First-principles data

TiVS2 in Pmma | r²SCAN with spin–orbit coupling | magnetic anisotropy energy: 0.028 meV per magnetic atom